DFT-r2SCAN predicts that a random alloy of CaBiRu2O7 (Fd-3m) has a mean nearest neighbour distances (Ca–O) of 2.21 Å and a mean nearest neighbour distances (Bi–O) of 2.24 Å.